Calculated properties

crystal	space group	system	theory	remark	result
half-Heusler NbIrSn	-	-	r2SCAN	doubtful	hole mass (harmonic mean over directions) 0.699 m_e
Na2AgBr3	Immm, #71	-	PBEsol	doubtful	hole mass (harmonic mean over directions) 1.233 m_e
Ga8Te5Se3	Pm	Pm order with 36% unlike pairs	r²SCAN+D3(BJ)	-	hole mass (harmonic mean over directions) 0.278 m_e
Rb4TlBr5	I4	-	HSE06	doubtful	hole mass (harmonic mean over directions) 1.169 m_e
Pb5TaSb3O15	P3m1, #156	-	r2SCAN	-	hole mass (harmonic mean over directions) 5.064 m_e
BaYAlO4	I4mm, #107	-	LDA+U+SOC	-	hole mass (harmonic mean over directions) 1.260 m_e
Sr8TeSe3H8	C2/m	-	HSE06	doubtful	hole mass (harmonic mean over directions) 0.731 m_e
Sr2MgH6	P-3m1, #164	-	mBEEF	doubtful	hole mass (harmonic mean over directions) 0.971 m_e
chalcopyrite MgSiAs2	I-42d	-	PBEsol+D3(BJ)	-	hole mass (harmonic mean over directions) 0.224 m_e
BaTa2O6 (barium metatantalate)	P-31m, #162	-	r2SCAN	-	hole mass (harmonic mean over directions) 1.109 m_e
In2SeS5	P1, #1	-	rVV10	doubtful	hole mass (harmonic mean over directions) 1.417 m_e
CaSnC2O6	R-3, #148	(0001) plane strained biaxially by +3%	SCAN	-	hole mass (harmonic mean over directions) 2.668 m_e
N	C2/m	at 1.5 GPa	rev-vdW-DF2	doubtful	hole mass (harmonic mean over directions) 4.181 m_e
YInTi2O7	Imma, #74	-	HSE06	doubtful	hole mass (harmonic mean over directions) 0.959 m_e
HgZn5S3Se3	P3m1, #156	-	r2SCAN	-	hole mass (harmonic mean over directions) 0.395 m_e
CdAuF5	P-1, #2	(001) plane strained biaxially by -1.5%	r2SCAN	-	hole mass (harmonic mean over directions) 1.889 m_e; energy relative to the unstrained cell 1.670 meV/atom; mean in-plane stress, positive in tension -1.140 GPa